Simulation summary

crystal	space group	system	method	remark	result
Mg3ZnSe2Te2	C2	-	DFT-PBEsol	-	formation energy per atom -0.88 eV atom⁻¹
Sr2IrO4	I4/mmm	-	SevenNet-l3i5 (machine-learned potential)	-	G_VRH 56.22 GPa; Hill Young's modulus E_H 147.6 GPa; C11 251.1 GPa; C12 75.45 GPa; C13 72.95 GPa; C33 236.3 GPa
PbSe2	Pa-3	holes	HSE06 + spin-orbit coupling	-	S at carrier concentration 1e+18 cm⁻³ and T = 300 K 333 μV K⁻¹; S at carrier concentration 1e+19 cm⁻³ and T = 300 K 154 μV K⁻¹; S at carrier concentration 1e+20 cm⁻³ and T = 300 K 48 μV K⁻¹
P6/mmm YCu5(10-10) on P63mc CdS(10-10)	-	-	r2SCAN+rVV10	this method failed a lab check: work of separation	interfacial work of separation 1.69 J m-2